First-principles data

At the PET-OMat, harmonic, on a structure that the potential relaxed and DFT didn't level, orthorhombic MnGeBO$_{5}$ in Pnnm, no. 58 shows a lowest Γ-point optical phonon frequency from a machine-learned potential (negative if imaginary) of 116 cm-1, a highest Γ-point phonon frequency without LO-TO splitting (machine-learning potential) of 1072 cm-1, a lowest cell-doubling zone-boundary phonon frequency (MLIP, imaginary modes shown as negative) of 77 cm-1, a wavenumber of the largest imaginary mode from a machine-learned force field (written as negative, 0 if absent) of 0 cm-1, a MLIP maximum phonon frequency of 1072 cm-1 and a mean phonon frequency ⟨ω⟩ (MLIP) of 471 cm-1.
At the a learned potential, harmonic, on a structure that the potential relaxed and DFT didn't level, rhombohedral SrMn(CO$_{3}$)$_{2}$ in R$\bar{3}$c, no. 167 shows a lowest Γ-point optical phonon frequency from a machine-learned potential (negative if imaginary) of 54 cm-1, a highest Γ-point phonon frequency without LO-TO splitting (machine-learning potential) of 1452 cm-1, a lowest cell-doubling zone-boundary phonon frequency (MLIP, imaginary modes shown as negative) of -20 cm-1, a wavenumber of the largest imaginary mode from a machine-learned force field (written as negative, 0 if absent) of -20 cm-1 and a MLIP maximum phonon frequency of 1553 cm-1.